First-principles data

Within r²SCAN+rVV10, LaCuBi2 in P4/nmm (remark: metallic, and in good metals electrons carry most of the heat) is found to have a longitudinal elastic wave velocity (v_l) of 3.24 km s⁻¹, a shear wave velocity of 1.69 km s⁻¹, a Debye velocity of 1.90 km s⁻¹, a Θ_D of 190 K and a κ_min of 0.42 W m⁻¹ K⁻¹.